At the DFT (r2SCAN) level, tetragonal La3Rh2(CN)2N (#139) shows an unscreened plasma energy of the conduction electrons of 3.73 eV, a lowest of the three principal unscreened plasma energies of 2.91 eV, a lowest plasmon excitation energy of 13.39 eV, an interband threshold energy E_ib of 0.34 eV, a solar absorptance of an opaque sample of 61 % and a visible light transmittance of a 10 nm film of 46 %. At the DFT (r2SCAN) level, In6Sn (R-3) shows an unscreened plasma energy of the conduction electrons of 8.65 eV, a lowest of the three principal unscreened plasma energies of 8.10 eV, a lowest plasmon excitation energy of 11.44 eV, a plasmonic quality factor −ε_1/ε_2 at 633 nm of 1.7, a solar absorptance of an opaque sample of 13 % and a visible light transmittance of a 10 nm film of 13 %. According to DFT (r2SCAN), tetragonal LaPd2BiAs (#129) has an unscreened plasma energy of the conduction electrons of 3.78 eV, a lowest of the three principal unscreened plasma energies of 2.61 eV, a lowest plasmon excitation energy of 11.55 eV, a solar absorptance of an opaque sample of 45 %, a visible light transmittance of a 10 nm film of 27 % and a spectral extent of optical hyperbolicity of 0.00 eV. According to DFT (r2SCAN), Nb2PtZn3 (P63/mmc) has an unscreened plasma energy of the conduction electrons of 3.28 eV, a lowest of the three principal unscreened plasma energies of 3.09 eV, a lowest plasmon excitation energy of 17.44 eV, a plasmonic quality factor −ε_1/ε_2 at 633 nm of 0.14, a solar absorptance of an opaque sample of 39 % and a visible light transmittance of a 10 nm film of 23 %.